First-principles data

ordered Cd₀.₂₅Hg₀.₇₅Se₀.₇₅Te₀.₂₅ in R3m
functional: vdW-DF3-opt1
unit cell volume (hexagonal axes): 734.9 Å³
number of atoms in the cell: 24

barium manganese oxide (Ba₂MnO₃) in C2/c
functional: r2SCAN+U
unit cell volume: 855.8 Å³
number of atoms in the cell: 48

Ga2Al3P2Sb3 in R3m
functional: PET-OMAD-S (machine-learned potential)
unit cell volume (hexagonal axes, 30 atoms): 753.4 Å³

Zr₃Si₂OS₃ in P4/nmm
functional: DFT-PBE
unit cell volume: 289.4 Å³
number of formula units Z: 2

simple cubic As
functional: r2SCAN+D3(BJ)
unit cell volume: 19.42 Å³
number of atoms in the cell: 1

cesium rubidium platinum hydride (CsRbPtH₄) in I-4m2
functional: PET-OMAD-S (machine-learned potential)
unit cell volume (14 atoms): 303.4 Å³

α-Co in P6₃/mmc
functional: DFT-r2SCAN
unit cell volume (2 atoms): 21.22 Å³
volume per atom: 10.61 Å³

LaRh6Ge4 in P-6m2
functional: DFT-r2SCAN
unit cell volume: 173.1 Å³
number of atoms in the cell: 11

potassium cerium plutonium selenide (K₃Ce₃PuSe₈) in R-3m
functional: r2SCAN+rVV10
unit cell volume (hexagonal axes, 45 atoms): 1455 Å³

strontium calcium bromide (Sr₂CaBr₆) in C2/m
functional: r2SCAN+D3(BJ)
unit cell volume: 610.4 Å³
number of formula units Z: 2
volume per atom: 33.91 Å³

TiW₄ intermetallic in C2/m
functional: DFT-r2SCAN
unit cell volume (Z = 2): 158.6 Å³

L12 FeCu3 in Pm-3m
functional: DFT-HSE06
remark: not the ground state
unit cell volume (Z = 1): 49.96 Å³

Mg₂AlSbO₆ in R-3
functional: DFT-r2SCAN
unit cell volume (hexagonal axes): 304.2 Å³
number of atoms in the cell: 30
volume per atom: 10.14 Å³

Be₂SeSO₂ in R3m
functional: AM05
unit cell volume (hexagonal axes): 213.4 Å³
number of atoms in the cell: 18
volume per atom: 11.85 Å³

lanthanum bismuth oxide (La₂Bi₄O₉) in C2
functional: r2SCAN+rVV10
unit cell volume (30 atoms): 497.4 Å³

Cs2NaMoF6 in Fm-3m
functional: revTPSS
unit cell volume (Z = 4): 698.7 Å³

Li₂InSbI₆ in R-3
functional: r2SCAN+rVV10
unit cell volume (hexagonal axes, 30 atoms): 1130 Å³
volume per atom: 37.66 Å³

olivine-type Cd₂GeO₄
functional: B3LYP
unit cell volume (Z = 4): 398.7 Å³

ScInO3 in C2/m
functional: DFT-PBEsol
unit cell volume: 252.0 Å³
number of atoms in the cell: 20

PtCu₃ intermetallic in R-3m
functional: DFT-PBEsol
unit cell volume (hexagonal axes, Z = 3): 150.6 Å³

hcp Zr
functional: PET-MAD-S 1.6 (machine-learned potential)
unit cell volume (2 atoms): 47.21 Å³
volume per atom: 23.61 Å³

thallium uranium chloride (TlUCl₅) in C2/c
functional: r2SCAN+U
unit cell volume (Z = 4): 967.7 Å³

beryllium zinc tin arsenide (BeZnSn₂As₄) in I-4
functional: DFT-r2SCAN
unit cell volume (Z = 2): 379.4 Å³

Mg₂Cd₅S₅Se₂ in R3m
functional: PET-OMAD-S (machine-learned potential)
unit cell volume (hexagonal axes): 833.2 Å³
number of formula units Z: 3